First-principles data

As measured, Bi2O3 (β, tetragonal, P-421c) has a band gap of 2.58 eV. We ran PBEsol on Bi2O3 in Pbcn and found that its calculated least direct gap is 2.06 eV.
When Cs2NaOsO6 in Fmm2, orthorhombic is calculated with r2SCAN, the calculated least direct gap is 1.48 eV.
We ran r²SCAN+U on K2CuMnF6 in Cmmm, orthorhombic and found that its calculated least direct gap is 0.52 eV.
When calcite-type aluminum orthoborate in R-3c, rhombohedral is calculated with HSE06, the calculated least direct gap is 8.09 eV, the density is 3.61 g/cm³ and the energy above competing phases is 26 meV/atom.
When GaWCl8 in Cmcm is calculated with r²SCAN+U+rVV10, the calculated least direct gap is 1.44 eV.
We ran HSE06 on TlIrBr6 in R-3m, rhombohedral and found that its calculated least direct gap is 1.46 eV.
When Pb2(BF4)F3 in Cc, monoclinic is calculated with PBE, the calculated least direct gap is 5.03 eV.
We ran r²SCAN+D4 on HgIF in Pmmn, orthorhombic and found that its calculated least direct gap is 1.10 eV.
Experiment gives BiTeI (P3m1) an optical gap of 0.45 eV (295 K, indirect edge, includes participating phonon energy, absorption edge). Experiment gives BiTeI (P-3m1) a band gap of 0.38 eV. We ran HSE06 on bismuth telluride iodide in P3m1, trigonal and found that its calculated least direct gap is 1.73 eV and its calculated band gap with spin-orbit coupling is 0.44 eV.
We ran r2SCAN on SrReO3 in Pnma, orthorhombic and found that its calculated least direct gap is 1.54 eV.
Measurements on CuI (F-43m) find a band gap of 3.0 eV (approximate). We ran HSE06 on copper iodide in P3m1, trigonal and found that its calculated least direct gap is 2.96 eV.
We ran HSE06 on Li3BiS3 in P21/m, monoclinic and found that its calculated least direct gap is 1.25 eV.
We ran HSE06 on Bi3Te3BrCl2 in P31m, trigonal and found that its calculated least direct gap is 1.82 eV.
When PbSbF5 in Imm2, orthorhombic is calculated with HSE06, the calculated least direct gap is 4.07 eV.
When Li2ZnO2 in C2, monoclinic is calculated with HSE06, the calculated least direct gap is 4.28 eV, the density is 3.81 g/cm³ and the energy above competing phases is 61 meV/atom.
When Pb3MnS4 in P4/nmm, tetragonal is calculated with r2SCAN, the calculated least direct gap is 0.64 eV.